{"compound": "rutile chromium dioxide", "method": "r²SCANh", "site-resolved spin magnetic moment of Cr [μ_B]": 1.87}
{"compound": "magnesium chromite", "space_group": "Fd-3m, #227", "experiment": "ordered moment 2.63 μB (for Cr, 4.2 K)", "method": "PBE+D3", "site-resolved spin magnetic moment of Cr [μ_B]": 2.33}